Simulation summary

Rb2NaAl6F21 in C2, Nd on Na's site
functional: hybrid DFT (HSE06)
remark: further charges may be stable; By its imaginary polar vibration the perfect crystal would distort at 0 K, and these numbers are for the undistorted form; 4f levels left out
(2+/1+) charge transition level above the VBM: 7.73 eV
(2+/1+) charge transition level below the CBM: 1.83 eV

Co2VGa in Fm-3m
functional: DFT (r2SCAN)
spin moment per Co atom: 1.10 Bohr magnetons
spin moment per V atom: 0.02 Bohr magnetons

V2BiLaO8 in #119
functional: DFT (PBEsol)
compression modulus: 118 GPa

Sc3HfZn4 in P4/mmm
functional: WC
mean atomic volume: 18 A^3/atom

ScCo2CsCl8 in #12
functional: r²SCAN+U+rVV10
mean atomic volume: 28 A^3/atom

Ga3AgSc2 in #156
functional: r²SCAN+rVV10
mean atomic volume: 18 A^3/atom

IrRhLu2 in #225
functional: DFT (r2SCAN)
R at λ = 450 nm: 25 %
R at λ = 550 nm: 58 %
R at λ = 633 nm: 68 %
R at λ = 650 nm: 68 %

Dy4Na5Si4O16F in #82
functional: hybrid DFT (HSE06)
ε_inf: 2.88
real part of the refractive index: 1.70
double refraction: 0.012
sub-bandgap reflectance: 0.067
optical polarizability: 33.0 Å³ per formula unit

C10H8CoN14 in #15
functional: r²SCAN+rVV10
energy above the hull (EAH): 269 meV/atom
cohesive energy of the solid: 4.97 eV atom⁻¹
density: 1.73 g/cm³

AuCuCa2 in #11
functional: DFT (r2SCAN)
wavelength at the reflectance minimum: 570 nm
reflectance at the dip: 55 %

Mo2WTe6 in #63
functional: hybrid DFT (HSE06)
calculated energy gap: 1.2 eV

BaAlBO3F2 in #176, calculated at 600 K
functional: DFT (r2SCAN)
phonon frequency at 50% of cumulative κ_lat (grain size 100 nm): 79 cm⁻¹
phonon frequency at 90% of cumulative κ_lat (grain size 100 nm): 465 cm⁻¹